Calculated properties

We ran r2SCAN on hexagonal SrPt3Ge2 in P63/mmc, No. 194 and found that its unit cell volume (Z = 2) is 232.1 Å³. When orthorhombic BaTiO3 in Cmc21, No. 36 is calculated with r2SCAN, the unit cell volume is 547.6 Å³ and the number of atoms in the cell is 40. When tetragonal NiPdGe in P4/nmm, No. 129 is calculated with PBEsol, the conventional cell volume is 79.74 Å³, the number of formula units Z is 2 and the volume per atom is 13.29 Å³. We ran MACE-MPA-0 (machine-learned potential) on orthorhombic MnP in Pnma, No. 62 and found that its unit cell volume (Z = 4) is 91.56 Å³. We ran HSE06 on trigonal AuAg4In in P3m1, No. 156 and found that its unit cell volume is 112.0 Å³, its number of atoms in the cell is 6 and its volume per atom is 18.67 Å³. When orthorhombic LaCeScPN5 in Fmmm, No. 69 is calculated with r2SCAN, the cell volume (Z = 8) is 890.6 Å³. We ran PBEsol on tetragonal Hf3Pd in P4/mmm, No. 123 and found that its unit cell volume (Z = 1) is 77.53 Å³. When tetragonal BeSO4 in I-4, No. 82 is calculated with r2SCAN, the unit-cell volume is 138.6 Å³, the number of formula units Z is 2 and the volume per atom is 11.55 Å³. When Cs2LiPrBr6 in Fm-3m is calculated with r2SCAN+rVV10, the conventional cell volume is 1389 Å³ and the number of atoms in the cell is 40. We ran PET-OMat-S+D3(BJ) (machine-learned potential) on trigonal ordered ZrS1.5Se0.5 in P3m1, No. 156 and found that its unit cell volume (6 atoms) is 134.9 Å³ and its volume per atom is 22.49 Å³. We ran r2SCAN on tetragonal Ru2CuAl4 in I4/mmm, No. 139 and found that its unit cell volume is 198.0 Å³, its number of atoms in the cell is 14 and its volume per atom is 14.14 Å³. We ran PBEsol on tetragonal AgLiCuS2 in I-4m2, No. 119 and found that its unit-cell volume (Z = 2) is 155.7 Å³ and its volume per atom is 15.57 Å³. We ran r2SCAN on tetragonal CsMnO2 in I-42d, No. 122 and found that its volume of the unit cell is 300.0 Å³ and its number of formula units Z is 4. We ran r2SCAN+rVV10 on tetragonal Ta9S2 in I4/mmm, No. 139 and found that its conventional cell volume is 383.0 Å³ and its number of atoms in the cell is 22. We ran PET-OMAD-S+D3(BJ) (machine-learned potential) on cadmoselite (CdSe) and found that its unit-cell volume (Z = 2) is 109.0 Å³. When Al6As5Sb in Cm is calculated with GFN1-xTB (tight binding), the conventional cell volume is 533.8 Å³ and the number of formula units Z is 2. We ran PET-OMat-S (machine-learned potential) on RuIr in Cmmm and found that its volume of the unit cell is 58.67 Å³ and its number of formula units Z is 2. We ran r2SCAN on Ce2AsO2 in P-3m1 and found that its unit cell volume is 94.70 Å³, its number of atoms in the cell is 5 and its volume per atom is 18.94 Å³. We ran PBEsol on monoclinic Zn2Hg4TeSe5 in Cm, No. 8 and found that its conventional cell volume (24 atoms) is 656.9 Å³. We ran r2SCAN on tetragonal Tm2Pd2In in P4/mbm, No. 127 and found that its unit cell volume is 217.0 Å³ and its number of atoms in the cell is 10. When tetragonal MgAg2F12 in P-4m2, No. 115 is calculated with SevenNet-l3i5+D3(BJ) (machine-learned potential) (remark: doubtful: it relaxed to a cell whose proportions differ from the given one's by over 8%), the unit cell volume (15 atoms) is 266.8 Å³. When tetragonal Au2ZnGeS4 in I-42m, No. 121 is calculated with PET-MAD-S 1.6 (machine-learned potential), the unit-cell volume (Z = 2) is 335.6 Å³. When CsBiO3 in Fd-3m is calculated with r2SCAN+rVV10, the unit cell volume (80 atoms) is 1442 Å³ and the volume per atom is 18.02 Å³. When hexagonal BN in P63/mmc, No. 194 is calculated with r2SCAN+rVV10, the cell volume V (4 atoms) is 21.49 Å³. We ran OFR2 on rhombohedral AuScO2 in R-3m, No. 166 and found that its unit cell volume (hexagonal axes) is 164.1 Å³, its number of atoms in the cell is 12 and its volume per atom is 13.67 Å³. We ran r2SCAN on orthorhombic SrTi3Ag5 in Cmcm, No. 63 and found that its unit-cell volume is 2926 Å³ and its number of formula units Z is 16. When trigonal Na2Ta2Se3S in P3m1, No. 156 is calculated with r2SCAN, the unit cell volume is 156.5 Å³ and the number of formula units Z is 1. When cubic InSnSb in F-43m, No. 216 is calculated with PET-OMat-S (machine-learned potential), the unit cell volume is 378.8 Å³ and the number of formula units Z is 4. When AgCuAl4 in P4/mmm is calculated with PBE, the unit-cell volume is 107.9 Å³, the number of formula units Z is 1 and the volume per atom is 17.99 Å³. When rhombohedral Al6BAs7 in R3m, No. 160 is calculated with GFN1-xTB (tight binding), the volume of the conventional unit cell (hexagonal axes, 42 atoms) is 859.7 Å³. When NbTe2 in P-6m2 is calculated with rev-vdW-DF2, the cell volume V (12 atoms) is 316.1 Å³ and the volume per atom is 26.34 Å³. We ran r2SCAN on Y2MgZrO6 in R3 and found that its unit cell volume (hexagonal axes) is 390.9 Å³ and its number of atoms in the cell is 30.